Computed values

Co2O7Si2Tl2 in Ama2
functional: PBE+U
cell volume V (Z = 4): 771.7 Å³

Fe3Ga2Hf3Si in P-62m
functional: r²SCAN
conventional cell volume: 138.8 Å³
number of formula units Z: 1